| Crystal | Symmetry | System | Functional | Remark | Result |
|---|---|---|---|---|---|
| Sr2FeHfO6 | C2/m | - | r²SCAN+U | - | energy above hull 49 meV/atom; states at Fermi level 0.04 per eV per atom; unenhanced Sommerfeld coefficient 0.9 mJ/(mol K²); density 6.67 g/cm³; formation energy with spin-orbit coupling -2.940 eV/atom |
| LaScTiIr₂ | I4̄m2, No. 119 | (100) surface plane, film 4.3 angstroms in thickness | PBEsol+DMFT | - | electronic heat capacity coefficient γ 8.090 mJ/(mol K²) |
| VWB₄ | Pmmm, No. 47 | ε_[100] = -2%, uniaxial | PBEsol+DMFT | - | electronic heat capacity coefficient γ 8.130 mJ/(mol K²) |
| AgCrUS4 | Imma | - | r²SCAN | - | energy above hull 27 meV/atom; cohesive energy 4.56 eV/atom; states at Fermi level 0.06 per eV per atom; unenhanced Sommerfeld coefficient 0.91 mJ/(mol K²); density 5.71 g/cm³; formation energy with spin-orbit coupling -1.180 eV/atom |
| Cr₃Ru | Cmcm, No. 63 | - | PBEsol+DMFT | - | electronic heat capacity coefficient γ 16.224 mJ/(mol K²) |
| Co₃Ga | P6₃/mmc, No. 194 | - | r²SCAN | - | energy above hull 82 meV/atom; cohesive energy 4.27 eV/atom; states at Fermi level 1.18 per eV per atom; unenhanced Sommerfeld coefficient 11.12 mJ/(mol K²); density 8.99 g/cm³ |
| BaNi₅Ge₃ | Cmcm, No. 63 | - | a learned potential, harmonic, at constant volume, without any electrons' part, on a structure that the potential relaxed and DFT didn't | - | harmonic heat capacity at 298 K by a learned potential 209.7 J/(mol K) |
| Ni₂SeTe₂ | P1̄, No. 2 | (100) surface plane, film 10.9 angstroms in thickness | PBEsol+DMFT | - | electronic heat capacity coefficient γ 6.185 mJ/(mol K²) |
| MgPd5P | P4/mmm | - | r²SCAN | - | volume at 300 K 15.25 Å³/atom; density at 300 K 9.14 g/cm³; static bulk modulus 158 GPa; bulk modulus at 0 K 155 GPa; bulk modulus at 300 K 150 GPa; heat capacity at constant pressure at 300 K 168.7 J/(mol K) |
| CuNi2SeS2 | Cmc21 | - | r²SCAN | - | energy above hull 80 meV/atom; cohesive energy 3.92 eV/atom; states at Fermi level 0.61 per eV per atom; unenhanced Sommerfeld coefficient 8.64 mJ/(mol K²); density 5.10 g/cm³ |
| Y₆FeGa₂ | P6̄2m, No. 189 | - | r²SCAN | - | energy above hull 72 meV/atom; cohesive energy 4.19 eV/atom; states at Fermi level 0.78 per eV per atom; unenhanced Sommerfeld coefficient 16.56 mJ/(mol K²); density 5.18 g/cm³ |
| ScMg₅Rh₆ | Cmmm, No. 65 | - | r²SCAN | - | energy above hull 0.0 meV/atom; cohesive energy 4.37 eV/atom; states at Fermi level 0.42 per eV per atom; unenhanced Sommerfeld coefficient 12.0 mJ/(mol K²); density 7.22 g/cm³ |
| Ho₅Ni₂Sb | I4/mcm, No. 140 | - | r²SCAN | 4f levels left out | energy above hull 9 meV/atom; states at Fermi level 0.76 per eV per atom; unenhanced Sommerfeld coefficient 14.32 mJ/(mol K²); density 9.36 g/cm³; formation energy with spin-orbit coupling -0.598 eV/atom |
| MnSi₆ | Cmcm, No. 63 | at the lattice parameters of MnAl₆ | PBEsol+DMFT | - | electronic heat capacity coefficient γ 16.009 mJ/(mol K²) |
| Sc₄Pd₂PtAu | R3̄m, No. 166 | - | r²SCAN | - | energy above hull 3 meV/atom; cohesive energy 5.18 eV/atom; states at Fermi level 0.55 per eV per atom; unenhanced Sommerfeld coefficient 10.32 mJ/(mol K²); density 8.95 g/cm³; formation energy with spin-orbit coupling -1.009 eV/atom |
| Mg8Ni2Rh | C2/m | - | r²SCAN | - | energy above hull 73 meV/atom; cohesive energy 2.71 eV/atom; states at Fermi level 0.39 per eV per atom; unenhanced Sommerfeld coefficient 10.1 mJ/(mol K²); density 3.66 g/cm³ |